Sn₂TaSe₄Te₂ (No. 12), -0.5% equibiaxial strain in (001) by r2SCAN+D3(BJ) -> min. optical phonon freq. at Γ (imag. as negative) -45.40 cm^-1
Ta₄Nb₄MnFe (No. 65), uniaxially strained by +0.8% along [010] by DFT-PBEsol -> min. optical phonon freq. at Γ (imag. as negative) 75.11 cm^-1